First-principles data

Formula  Symmetry  Theory  Volume [Å³ per atom]
Na(NO3)2(O2)  P-1  r2SCAN+rVV10  12.3
Sc5SiTe5  C2/m  r2SCAN+rVV10  26.1